Simulation summary

r²SCAN run on PuNi2Si2 (I4/mmm) finished: electrons per atom (filled shells, Pu 6d) = 2.8, band centre from the Fermi level (filled shells, Pu 6d) = -3.53 eV, electrons per atom (filled shells, Pu 5f) = 5.3, band centre from the Fermi level (filled shells, Pu 5f) = -1.04 eV, electrons per atom (filled shells, Ni 3d) = 8.8, band centre from the Fermi level (filled shells, Ni 3d) = -2.37 eV
r2SCAN+U run on Tl2NiRh3F12 (R-3m) finished: electrons per atom (filled shells, Tl 6s) = 1.9, band centre from the Fermi level (filled shells, Tl 6s) = -5.08 eV, electrons per atom (filled shells, Tl 6p) = 0.3, band centre from the Fermi level (filled shells, Tl 6p) = -5.73 eV, electrons per atom (filled shells, Ni 3d) = 8.1, band centre from the Fermi level (filled shells, Ni 3d) = -4.39 eV
r²SCAN run on CuPdSb4 (P21/c, No. 14) finished: electrons per atom (filled shells, Sb 5p) = 3.3, band centre from the Fermi level (filled shells, Sb 5p) = -3.13 eV
r2SCAN+rVV10 run on C3H8Cl4N2O2W (P21/c, No. 14) finished: electrons per atom (filled shells, N 2p) = 3.6, band centre from the valence band top (filled shells, N 2p) = -4.79 eV, electrons per atom (filled shells, H 1s) = 0.6, band centre from the valence band top (filled shells, H 1s) = -5.12 eV, electrons per atom (filled shells, W 5d) = 3.4, band centre from the valence band top (filled shells, W 5d) = -4.42 eV
r²SCAN run on MoV5 (C2/m, No. 12) finished: electrons per atom (filled shells, V 3d) = 3.9, band centre from the Fermi level (filled shells, V 3d) = -1.53 eV, electrons per atom (filled shells, Mo 4d) = 5.5, band centre from the Fermi level (filled shells, Mo 4d) = -2.27 eV
r²SCAN run on FePd2Ag (R3m) finished: electrons per atom (filled shells, Fe 3d) = 6.5, band centre from the Fermi level (filled shells, Fe 3d) = -3.47 eV, electrons per atom (filled shells, Pd 4d) = 9.4, band centre from the Fermi level (filled shells, Pd 4d) = -2.97 eV, electrons per atom (filled shells, Ag 4d) = 9.9, band centre from the Fermi level (filled shells, Ag 4d) = -4.75 eV
r²SCAN run on BiTi3 (Pm-3n, No. 223) finished: electrons per atom (filled shells, Ti 3d) = 3.0, band centre from the Fermi level (filled shells, Ti 3d) = -1.30 eV, electrons per atom (filled shells, Bi 6s) = 1.6, band centre from the Fermi level (filled shells, Bi 6s) = -12.16 eV, electrons per atom (filled shells, Bi 6p) = 3.8, band centre from the Fermi level (filled shells, Bi 6p) = -4.03 eV
r2SCAN+rVV10 run on Ir3La8PdTe4 (R-3m, No. 166) finished: electrons per atom (filled shells, Pd 4d) = 9.3, band centre from the Fermi level (filled shells, Pd 4d) = -3.51 eV, electrons per atom (filled shells, Te 5s) = 1.6, band centre from the Fermi level (filled shells, Te 5s) = -11.37 eV, electrons per atom (filled shells, Te 5p) = 4.4, band centre from the Fermi level (filled shells, Te 5p) = -3.04 eV
r2SCAN+rVV10 run on BrCsHI (Pm, No. 6) finished: electrons per atom (filled shells, Cs 5p) = 6.0, band centre from the valence band top (filled shells, Cs 5p) = -7.12 eV, electrons per atom (filled shells, H 1s) = 0.7, band centre from the valence band top (filled shells, H 1s) = -5.07 eV, electrons per atom (filled shells, I 5p) = 5.5, band centre from the valence band top (filled shells, I 5p) = -0.51 eV
r²SCAN run on MoVW (I4mm, No. 107) finished: electrons per atom (filled shells, V 3d) = 3.9, band centre from the Fermi level (filled shells, V 3d) = -1.78 eV, electrons per atom (filled shells, W 5d) = 4.9, band centre from the Fermi level (filled shells, W 5d) = -2.52 eV, electrons per atom (filled shells, Mo 4d) = 5.3, band centre from the Fermi level (filled shells, Mo 4d) = -2.46 eV
r²SCAN run on Pd2Pt7Sr3 (R-3m, No. 166) finished: electrons per atom (filled shells, Pd 4d) = 9.4, band centre from the Fermi level (filled shells, Pd 4d) = -2.53 eV, electrons per atom (filled shells, Pt 5d) = 9.1, band centre from the Fermi level (filled shells, Pt 5d) = -3.15 eV
r²SCAN run on half-Heusler FeTeTi finished: electrons per atom (filled shells, Te 5p) = 4.3, band centre from the valence band top (filled shells, Te 5p) = -4.79 eV
r²SCAN run on GeRu3V2 (Cmmm, No. 65) finished: electrons per atom (filled shells, Ge 4p) = 2.8, band centre from the Fermi level (filled shells, Ge 4p) = -5.06 eV
r²SCAN run on BNaO4Si (P63, No. 173) finished: electrons per atom (filled shells, Si 3p) = 1.0, band centre from the valence band top (filled shells, Si 3p) = -4.76 eV, electrons per atom (filled shells, B 2p) = 1.1, band centre from the valence band top (filled shells, B 2p) = -5.76 eV, electrons per atom (filled shells, O 2p) = 5.1, band centre from the valence band top (filled shells, O 2p) = -2.90 eV
r2SCAN+rVV10 run on Cl5HgNaRb2 (Cmc21, No. 36) finished: electrons per atom (filled shells, Rb 4p) = 6.0, band centre from the valence band top (filled shells, Rb 4p) = -8.39 eV, electrons per atom (filled shells, Hg 5d) = 10, band centre from the valence band top (filled shells, Hg 5d) = -4.94 eV, electrons per atom (filled shells, Cl 3p) = 5.7, band centre from the valence band top (filled shells, Cl 3p) = -1.03 eV
r²SCAN run on GdIn3 (Pm-3m) finished: electrons per atom (filled shells, In 5p) = 1.9, band centre from the Fermi level (filled shells, In 5p) = -3.03 eV
r²SCAN run on rubidium silicofluoride (Fm-3m, No. 225) finished: electrons per atom (filled shells, Rb 4p) = 6.0, band centre from the valence band top (filled shells, Rb 4p) = -6.43 eV, electrons per atom (filled shells, Si 3p) = 0.6, band centre from the valence band top (filled shells, Si 3p) = -3.67 eV, electrons per atom (filled shells, F 2p) = 5.7, band centre from the valence band top (filled shells, F 2p) = -1.60 eV
r²SCAN run on CuGa2Rh (Cmme, No. 67) finished: electrons per atom (filled shells, Ga 4p) = 2.2, band centre from the Fermi level (filled shells, Ga 4p) = -4.85 eV
r2SCAN+rVV10 run on C19H21NO3 (P1) finished: electrons per atom (filled shells, C 2p) = 2.8, band centre from the valence band top (filled shells, C 2p) = -4.68 eV, electrons per atom (filled shells, H 1s) = 0.7, band centre from the valence band top (filled shells, H 1s) = -5.34 eV, electrons per atom (filled shells, O 2p) = 4.5, band centre from the valence band top (filled shells, O 2p) = -3.70 eV
r2SCAN+rVV10 run on La9O5Sb5 (P4/n, No. 85) finished: electrons per atom (filled shells, La 5d) = 1.7, band centre from the Fermi level (filled shells, La 5d) = -3.58 eV, electrons per atom (filled shells, La 4f) = 0.2, band centre from the Fermi level (filled shells, La 4f) = -3.43 eV, electrons per atom (filled shells, Sb 5s) = 1.5, band centre from the Fermi level (filled shells, Sb 5s) = -9.31 eV
r2SCAN+rVV10 run on C15H13Cl2CoN5S (P-1) finished: electrons per atom (filled shells, Co 3d) = 7.3, band centre from the valence band top (filled shells, Co 3d) = -2.10 eV, electrons per atom (filled shells, C 2p) = 2.7, band centre from the valence band top (filled shells, C 2p) = -5.59 eV, electrons per atom (filled shells, N 2p) = 2.9, band centre from the valence band top (filled shells, N 2p) = -5.83 eV
r²SCAN run on Co5Mn (Cmmm, No. 65) finished: electrons per atom (filled shells, Mn 3d) = 5.8, band centre from the Fermi level (filled shells, Mn 3d) = -2.29 eV, electrons per atom (filled shells, Co 3d) = 7.8, band centre from the Fermi level (filled shells, Co 3d) = -2.67 eV
r²SCAN run on Ti2NbAl (Cmcm) finished: electrons per atom (filled shells, Ti 3d) = 2.9, band centre from the Fermi level (filled shells, Ti 3d) = -1.31 eV, electrons per atom (filled shells, Nb 4d) = 4.5, band centre from the Fermi level (filled shells, Nb 4d) = -1.51 eV, electrons per atom (filled shells, Al 3p) = 2.5, band centre from the Fermi level (filled shells, Al 3p) = -2.33 eV
r2SCAN+rVV10 run on YInGeS4 (P21) finished: electrons per atom (filled shells, Ge 4p) = 2.2, electrons per atom (filled shells, S 3p) = 4.6, band centre from the valence band top (filled shells, S 3p) = -2.79 eV